We ran optB86b-vdW+SOC on Mn2PtGe (space group P4/mmm) (-3.6% [100] uniaxial strain, lateral dimensions fixed) and found that its electronic density of states near the Fermi level (within about 0.2 eV) is 0.789 states/eV per atom, its maximum site-projected spin moment is 2.898 μB and its highest atom-resolved orbital moment mL in absolute value is 0.040 μB.